Mn2ScS4 in P41 was studied in r2SCAN meta-GGA, where its VB1–VB2 splitting in the spin channel of the VBM equals 0.00 eV.

Within r2SCAN meta-GGA, Ba3SrRu2O9 in P-3m1 is found to have a VB1–VB2 splitting in the spin channel of the VBM of 0.05 eV.

Within r2SCAN+U, KNaCoO3 in C2/c is found to have a VB1–VB2 splitting in the spin channel of the VBM of 0.00 eV.

Within r2SCAN+U+rVV10, HfVI6 in P-31m is found to have a VB1–VB2 splitting in the spin channel of the VBM of 0.00 eV.